DFT results

According to r²SCAN, Ba2Mg16In (space group R3m) has a unit-cell volume (hexagonal axes, 57 atoms) of 1506 Å³ and a volume per atom of 26.42 Å³.

According to r²SCAN, PtCoTi₄ (space group No. 123) has a unit cell volume (6 atoms) of 91.19 Å³.

At the PET-OMat-S (machine-learned potential) level, CdMn₂Si (space group No. 123) shows a cell volume of 56.12 Å³ and a number of formula units Z of 1.

At the GGA-PBEsol level, Zr2TaC2 (space group C2/c) shows a unit cell volume (Z = 4) of 288.7 Å³.

At the PET-MAD-S 1.6 (machine-learned potential) level, Ga₄PAs₂Sb (space group No. 160) shows a unit cell volume (hexagonal axes) of 566.3 Å³ and a number of atoms in the cell of 24.

At the GFN1-xTB (tight binding) level, Sn₅Ge (space group No. 8) shows a cell volume V (Z = 4) of 771.6 Å³ and a volume per atom of 32.15 Å³.

At the PET-OMat-S (machine-learned potential) level, IrLaGe (space group No. 129) shows a unit cell volume of 134.6 Å³ and a number of atoms in the cell of 6.

According to GGA-PBEsol, NiSc₂Sb (space group No. 38) has a unit cell volume (Z = 2) of 155.9 Å³.

According to GGA-PBE, tolbachite (CuCl2) (space group C2/m) has a conventional cell volume of 169.8 Å³ and a number of atoms in the cell of 6.

According to GGA-PBEsol, Zr8Cu2AsP (space group P4/m) has a conventional cell volume of 446.6 Å³, a number of atoms in the cell of 24 and a volume per atom of 18.61 Å³.

At the r²SCAN+rVV10 level, Cu(SO4)2 (space group C2/m) shows a unit cell volume (22 atoms) of 277.0 Å³ and a volume per atom of 12.59 Å³.

According to GGA-PBEsol, Al₂MnMo₃ (space group No. 99) has a unit-cell volume (Z = 1) of 85.60 Å³.

According to r²SCAN, Ti3Mn4AlH (space group Pmmm) has a conventional cell volume (9 atoms) of 120.5 Å³.

According to r²SCAN, Cu₄Li₃NaS₄ (space group No. 12) has a conventional cell volume of 372.5 Å³ and a number of formula units Z of 2.

At the r²SCAN level, Co2N (space group Pbcn) shows a volume of the unit cell (Z = 4) of 106.2 Å³.

According to r²SCAN, Gd₄CaON₄ (space group No. 87) has a cell volume V of 304.0 Å³ and a number of formula units Z of 2.

According to PET-OMat-S (machine-learned potential), sphalerite (ZnS) has a volume of the unit cell of 161.6 Å³, a number of atoms in the cell of 8 and a volume per atom of 20.20 Å³.

According to r²SCAN+rVV10, Nb₄C₃ (space group No. 221) has a unit cell volume of 87.50 Å³ and a number of formula units Z of 1.

According to r²SCAN+SOC, Cu₂CaSe₂ (space group No. 164) has a unit-cell volume of 97.52 Å³, a number of atoms in the cell of 5 and a volume per atom of 19.50 Å³.

According to r²SCAN+rVV10, MnZn₄N₄F (space group No. 82) has a unit cell volume of 231.6 Å³ and a number of formula units Z of 2.

At the HSE level, PdCs₂TeO₆ (space group No. 164) shows a unit cell volume (10 atoms) of 195.6 Å³.

At the r²SCAN level, Mg3NiO4 (space group Pm-3m) shows a volume of the conventional unit cell (8 atoms) of 73.52 Å³.

At the AM05 level, B4 MgS shows a volume of the unit cell of 90.89 Å³ and a number of formula units Z of 2.

At the r²SCAN+D4 level, SiHBr₃ (space group No. 19) shows a volume of the unit cell (20 atoms) of 578.8 Å³ and a volume per atom of 28.94 Å³.